Formula; Symmetry; Theory; Remark; Result
orthorhombic Mn₄GeS₈; No. 22; r²SCAN; -; "C44 14.0 GPa; C55 15.2 GPa; C66 42.8 GPa"
BaAuSe3; P21/m; r2SCAN+rVV10; elastically unstable; C46 -6.0 GPa
orthorhombic Al₃Ta₂Ti₃; No. 71; r²SCAN; -; "C11 171 GPa; C12 147 GPa; C13 97.9 GPa; C22 166 GPa; C23 111 GPa; C33 198 GPa"
Nd2Te3; Pnma; r2SCAN+rVV10; -; "C11 103 GPa; C12 36.4 GPa; C13 39.9 GPa; C22 93.6 GPa; C23 37.8 GPa; C33 74.7 GPa"
monoclinic CoAgSe₄; No. 10; r²SCAN; -; C46 -8.9 GPa
tetragonal LaTeS; No. 129; r2SCAN+rVV10; -; "C11 105 GPa; C12 60.2 GPa; C13 36.9 GPa; C33 135 GPa; C44 33.0 GPa; C66 32.4 GPa"
orthorhombic Mo₂EuTlO₈; No. 60; r²SCAN; -; "C44 12.1 GPa; C55 28.7 GPa; C66 6.2 GPa"
C6H4CaN2O5; P21/c; r2SCAN+rVV10; -; C46 4.5 GPa
monoclinic AlAgLa₃; No. 12; r²SCAN; -; "C11 74.5 GPa; C12 26.5 GPa; C13 19.6 GPa; C22 53.8 GPa; C23 31.7 GPa; C33 64.6 GPa"
monoclinic GaInZnMg₂; No. 11; r²SCAN; -; C46 8.8 GPa
La2Y3; R-3m; r²SCAN; -; "C11 68.7 GPa; C12 17.5 GPa; C13 10.7 GPa; C33 68.8 GPa; C44 21.5 GPa; C14 -11.8 GPa"
triclinic Cu₅Pd₄Ge; No. 2; r²SCAN; -; "C24 -7.1 GPa; C25 7.7 GPa; C26 10.1 GPa; C34 -10.5 GPa; C35 -24.1 GPa; C36 5.4 GPa"
monoclinic Rh₃In₂O₈; No. 12; r²SCAN; -; "C11 288 GPa; C12 129 GPa; C13 151 GPa; C22 283 GPa; C23 122 GPa; C33 208 GPa"
orthorhombic NiPr; No. 63; r²SCAN; -; "C11 87.4 GPa; C12 49.2 GPa; C13 54.1 GPa; C22 64.8 GPa; C23 63.3 GPa; C33 91.2 GPa"
monoclinic C₁₀H₁₀ClNO; No. 4; r2SCAN+rVV10; -; C46 1.2 GPa
rhombohedral ScY₃La₃Se₈; No. 166; r2SCAN+rVV10; -; "C11 119 GPa; C12 36.8 GPa; C13 55.6 GPa; C33 104 GPa; C44 58.9 GPa; C14 -25.2 GPa"
orthorhombic Ga₅Pd₅Y₂; No. 47; r²SCAN; -; "C11 232 GPa; C12 90.4 GPa; C13 97.7 GPa; C22 183 GPa; C23 82.8 GPa; C33 179 GPa"
monoclinic RhAg₂SrF₈; No. 10; r²SCAN; -; "C44 16.2 GPa; C55 17.9 GPa; C66 23.3 GPa; C15 -7.1 GPa; C25 -2.6 GPa; C35 -5.7 GPa"
monoclinic PtPdLa₂; No. 11; r²SCAN; -; "C44 26.0 GPa; C55 18.0 GPa; C66 30.8 GPa; C15 1.6 GPa; C25 3.0 GPa; C35 -3.5 GPa"
triclinic BiAgP₂S₆; No. 2; r2SCAN+rVV10; -; "C44 23.5 GPa; C55 20.4 GPa; C66 13.6 GPa; C14 8.0 GPa; C15 0.3 GPa; C16 -0.5 GPa"
monoclinic Ca₈Sr₃Ba₃; No. 12; r²SCAN; -; "C11 16.3 GPa; C12 11.9 GPa; C13 9.8 GPa; C22 20.8 GPa; C23 9.7 GPa; C33 19.9 GPa"
orthorhombic MoO₃; No. 33; r²SCAN; -; "C44 58.5 GPa; C55 41.1 GPa; C66 28.3 GPa"
La2Rh3ZnGe4; P-4m2; r²SCAN; -; "C11 179 GPa; C12 82.6 GPa; C13 106 GPa; C33 169 GPa; C44 42.9 GPa; C66 16.0 GPa"
monoclinic In₅Co₂Zr₂Hf₂; No. 10; r²SCAN; -; "C44 75.8 GPa; C55 54.8 GPa; C66 74.8 GPa; C15 -12.1 GPa; C25 5.4 GPa; C35 4.5 GPa"